Calculated properties

According to r2SCANh, MgZrTe2 [P63/mmc] has a calculated band gap of 0.70 eV.

According to HSE06, H at an interstitial site (H_i) in AuOF [R-3] has a transition level above valence band (+1/0) of 1.65 eV and a transition level below conduction band (+1/0) of 1.58 eV.

According to LDA, the (110) surface of PbSn2SSe2 [I4/mmm] (8.9 Å film) has a surface electron affinity of 3.98 eV.

According to r2SCAN, KY(NH2)4 [C2/c] has a volume of 10.9 Å³ per atom.

At the r2SCAN+rVV10 level, Cs2NpO2Cl4 (dicesium neptunyl tetrachloride) [C2/m] shows a nearest neighbours (Np–O) of 1.76 Å, a nearest neighbours (Np–Cl) of 2.65 Å and a nearest neighbours (Cs–O) of 3.21 Å.

According to TM, TlInSn2Bi2 [Cm] (remark: doubtful: it includes the strain energy of another functional's geometry) has a formation energy of -0.02 eV per atom.

According to r2SCAN, Y5SiS4 [I4/m] has a resistivity at 300 K (a) of 21 μΩ cm and a resistivity at 300 K (c) of 18 μΩ cm.

According to r2SCAN+rVV10, LiTl2In3F12 (10-2) [P21/c] has a surface ionization energy of 6.89 eV.

According to PBEsol, a 2D sheet of Ga4TeSeS2 (uniaxial strain of +1.5% parallel to the shortest primitive vector, no Poisson relaxation) has a hole mass (harmonic mean over directions) of 0.229 m_e, an energy relative to the unstrained cell of 1.401 meV/atom and a uniaxial stress, positive in tension of 1.099 N/m.

At the r2SCAN+rVV10 shifted to the HSE06 gap level, C16H12FIO2S [P-1] shows a refractive index at long wavelengths of 1.83, an electronic permittivity of 3.34, a refractive index at 589 nm of 1.88, a birefringence at long wavelengths of 0.267, a birefringence at 589 nm of 0.306 and a Abbe number of 20.

According to LDA, Sc substituting for Bi (Sc_Bi) (6-fold site) in laitakarite (Bi4Se3) [R-3m] (1-in-16 replacement) (remark: doubtful: it includes the strain energy of another functional's geometry) has a substitution energy of -2.81 eV.

At the HSE06 level, TiV4S8 [P63/mmc] shows a sizes of the largest moments within atomic spheres (V) of 1.29 μB.

At the r2SCAN level, Y4CS3 [Cmmm] shows a shear modulus of 69.8 GPa, a Young's modulus of 170 GPa, a Poisson ratio of 0.22, a density of 4.78 g/cm³, a hydrostatic bulk modulus of 102 GPa and a universal anisotropy index of 0.43.

At the r2SCAN level, MnGeN2 (manganese germanium nitride) [I-42d] shows a largest atomic moment of 3.81 μB, a magnetisation of 0.00 T and a lead of parallel spins over the best other order of -296 meV per magnetic atom. In the lab, MnGeN2 (Pna21) shows an ordered moment of 3.5 μB (for Mn, 298 K).

According to r2SCAN+rVV10, GeP (germanium phosphide) [Cmc21] has a hole mass (along c) of 0.38 m_e, a hole mass (along b) of 1.1 m_e and a hole mass (along a) of 1.2 m_e.

According to r2SCAN, NbRu2Ir [P4/mmm] has a resistivity times mean free path along worst axis of 5.91 ×10⁻¹⁶ Ω m².

At the r2SCAN with HSE06 band edges level, C substituting for O (C_O) in Ba3ZnON2 [P4/mmm] (remark: further charges may be stable) shows a zero phonon line (electron capture at charge 0) of 0.70 eV, a relaxation energy (electron capture at charge 0) of 0.48 eV, a mean phonon energy (electron capture at charge 0) of 29 meV, a lower bound on the Huang Rhys factor (electron capture at charge 0) of 16.8 and a classical barrier to nonradiative capture (electron capture at charge 0) of 0.03 eV.

According to r2SCAN, CaMgCu2P2 (11-20) [P-3m1] (thickness t = 5.9 Å) has a surface ionization energy of 3.92 eV.

According to r2SCAN, Fe2PdAl3 (100) [P4/mmm] (terminated by Fe2Pd over 3 Al and, on the other side, terminated by 3 Al over Fe2Pd) has a mean surface energy of 2.13 J/m² and a mean tensile surface stress averaged over directions of 2.1 N/m.

At the r2SCAN level, LaWON2 [P21/c] shows a mean Bader basin volume (La) of 17.8 Å³, a mean Bader basin volume (W) of 9.9 Å³, a mean Bader basin volume (O) of 11.5 Å³ and a mean Bader basin volume (N) of 12.2 Å³.

According to r2SCAN + SOC, hole carriers in Sr3CaSe4 [Cmmm] has a Seebeck coefficient at 900 K (doping 1e+18 per cm³) of 657 μV/K, a Seebeck coefficient at 900 K (doping 1e+19 per cm³) of 459 μV/K, a Seebeck coefficient at 900 K (doping 1e+20 per cm³) of 267 μV/K and a Seebeck coefficient at 900 K (doping 1e+21 per cm³) of 113 μV/K.

According to HSE06, TlAuCl2 [R-3m] has a calculated band gap of 3.28 eV.

According to r2SCAN, SrRh2Sb2 [P4/nmm] has a formation energy of -0.78 eV per atom.

According to r2SCAN with HSE06 band edges, TaPd3 on SiGe(001) (remark: this method failed its lab check) has an electron barrier of 0.64 eV and a hole barrier of 0.39 eV.